Calculated properties

Task: estimate the r²SCAN result for the (100) surface of CdZnSSe [Pmn21] (4.0 Å film).
Answer: surface ionization energy 6.3 eV

Q: What does r²SCAN give for TiTa2C3(010) surface [Immm]?
A: The surface energy γ is 1.8 J/m2.

Q: What does r²SCAN give for CrMn3Ga2C2 [P3m1]?
A: The maximum sphere-projected spin moment is 2.60 Bohr magnetons.

Q: What does r²SCAN give for Ti3Cu3N [Fd-3m]?
A: The stiffness matrix element C11 is 306 GPa, the stiffness matrix element C12 is 113 GPa and the stiffness matrix element C44 is 74.4 GPa.

Q: What does HSE06 give for CsAc(SeO4)2 [P-3]?
A: The calculated smallest direct band-gap energy Eg,dir is 5.99 eV, the calculated SOC-corrected band gap is 5.93 eV and the calculated lowest direct energy gap with spin–orbit effects is 5.93 eV.

Q: What does r²SCAN+rVV10 give for amorphous 59.9TiO2–33.2GeO2–3.7Al2O3–3.2La2O3 (mol%) (remark: a learned potential made the glass)?
A: The density is 4.125 g/cm³, the Young's modulus E is 94.230 GPa, the average cation coordination is 5.227, the average distance between bonded atoms is 1.939 angstrom and the ΔE_form is -2.818 eV atom⁻¹.

Q: What does r²SCAN give for Pt3Sn2Ge2 [C2/m]?
A: The volume per atom is 20 Å³/atom.

Task: estimate the r²SCAN result for TaB [Cmcm] (for T = 600 K) (remark: metallic, and in good metals electrons carry most of the heat; by r2SCAN, their part is 81 W/(m K) at 300 K; the lattice part leaves out scattering by electrons, so may be too high).
Answer: lattice thermal conductivity 52 W/mK, isotopically pure lattice thermal conductivity 53 W/mK, κ_lat (grain size 100 nm) 27 W/mK, lattice component of thermal diffusivity 15 mm²/s, volumetric specific heat at constant volume 3.39 MJ/(m³ K) and heat-capacity-weighted relative anharmonic linewidth (% of phonon frequency) 0.63